DFT results

Crystal; Space group; Method; Result
intermetallic FeRhNi₂; No. 216; DFT (PBEsol); "unit cell volume 187.6 Å³; number of formula units Z 4"
intermetallic CoNi; No. 221; DFT (PBEsol); "unit cell volume (Z = 1) 21.24 Å³; volume per atom 10.62 Å³"
MoNi₂P₁₂ (molybdenum nickel phosphide); No. 15; DFT (PBE); "unit-cell volume (60 atoms) 894.6 Å³; volume per atom 14.91 Å³"
alpha-ZnP2; P43212; DFT (PBEsol); cell volume V (Z = 8) 463.9 Å³
LaRhS₃ (lanthanum rhodium sulfide); No. 62; DFT (r2SCAN); "unit-cell volume (20 atoms) 391.6 Å³; volume per atom 19.58 Å³"
alpha-quartz GeO₂; -; DFT (PBEsol); cell volume (9 atoms) 122.7 Å³
Y3AuZn2Al3; P-62m; MACE-MPA-0 (machine-learned potential); cell volume V (Z = 1) 186.4 Å³
intermetallic Hf₂RuAl₃; No. 194; DFT (r2SCAN); "unit cell volume 199.5 Å³; number of formula units Z 2"